Computed values

HSE06 gives AlBN$_2$ in P$\bar{4}$m2 (external pressure of 2.5 GPa) a calculated electronic band gap of 4.42 eV.

DD-r2SCANH predicts that B$_3$AlP$_3$Sb in Cm has a calculated electronic band gap of 0.98 eV.

r2SCAN+SOC gives C40 niobium disilicide in P6$_4$22 a calculated electronic band gap of 0.00 eV. As measured, it has a band gap of 0 eV (a metal, no gap).

HSE06+D3 predicts that Bi$_2$Mg$_2$Ba in R$\bar{3}$m has a calculated electronic band gap of 0.55 eV.